- Ga3 Pt4 Sb1 Sr2 (P-4m2): r2SCAN plasma frequency 4.22 eV, rms Fermi velocity 6.19 ×10⁵ m/s, resistivity times mean free path 18.2 ×10⁻¹⁶ Ω m², lowest plasma frequency 2.43 eV, highest plasma frequency 4.88 eV, resistivity times mean free path along best axis 13.8 ×10⁻¹⁶ Ω m²
- Ni2 Y1 Zn4 (P4_2/mnm): r2SCAN (remark: metallic, and in good metals electrons carry most of the heat) bulk over shear modulus 2.95, longitudinal sound speed 4.71 km/s, transverse sound speed 2.28 km/s, mean sound speed 2.56 km/s, Debye temperature 309 K, minimum lattice thermal conductivity 0.85 W/(m K)